First-principles data

Crystal & Space group & Functional & Remark & Result \\
\hline
melt-quenched amorphous Si$_{20.2}$La$_{11.2}$Zr$_{7.4}$O$_{39.8}$N$_{21.4}$ & - & r²SCAN+rVV10 & a learned potential made the glass & Cahill-Pohl minimum thermal conductivity at 300 K 1.0 W/(m K); Cahill-Pohl minimum thermal conductivity at high temperature 1.2 W/(m K); longitudinal speed of sound 5.81 km/s; transverse speed of sound 3.09 km/s \\
HgCd$_3$Te$_4$ & I$\bar{4}$2m & r²SCAN+rVV10 & - & highest phonon frequency 162 cm-1; highest longitudinal phonon frequency at gamma 162 cm-1; mean phonon frequency 97 cm-1; Debye temperature of the mean phonon frequency 186 K; widest phonon gap 0 cm-1; zero point energy 18.0 meV/atom \\
Sc$_4$CoIn$_3$ & P4/mmm & r2SCAN meta-GGA & - & energy of formation -0.51 eV/atom \\
Cs$_2$AgSnCl$_6$ & I4/mmm & r²SCAN+rVV10 & - & interband ε2 (0.5 eV) 0.00; interband ε2 (0.75 eV) 0.00; interband ε2 (1 eV) 0.00; interband ε2 (1.25 eV) 0.00; interband ε2 (1.5 eV) 0.00; interband ε2 (2 eV) 1.2 \\
AgSn$_2$(PO$_4$)$_3$ & R$\bar{3}$c & HSE06 hybrid DFT & - & electronic permittivity 2.71; refractive index 1.65; birefringence 0.020; reflectance below the gap 0.060; electronic polarisability 21.2 Å³ per formula unit \\
InGa3Al2As6 & P3m1 & r2SCAN meta-GGA & - & energy of formation -0.48 eV/atom \\
Ga2Si2O7 & P-1 & HSE06 hybrid DFT & - & calculated band gap 5.75 eV \\
Ba8RhPt3 & R-3m & r²SCAN+rVV10 & - & plasma frequency 2.48 eV; rms Fermi velocity 4.83 ×10⁵ m/s; resistivity times mean free path 39.7 ×10⁻¹⁶ Ω m²; lowest plasma frequency 2.25 eV; highest plasma frequency 2.58 eV; resistivity times mean free path along best axis 37.3 ×10⁻¹⁶ Ω m² \\